Simulation summary

Calculations on Pb substituting for Ga in BaIrGa2 (P63/mmc) (1 in 16) with SevenNet-0 (machine-learned potential) yield a substitution energy of 0.67 eV. Calculations on SrPd2In (R-3m) with r²SCAN yield an average Bader charge of Sr of 1.40 e, an average Bader charge of Pd of -0.84 e and an average Bader charge of In of 0.27 e.